First-principles data

compound  space group  system  theory  isomer shift against Ir metal (Ir) [mm/s]
LaRh2IrAl4  R-3m  193Ir Mössbauer spectrum  r²SCAN  -0.27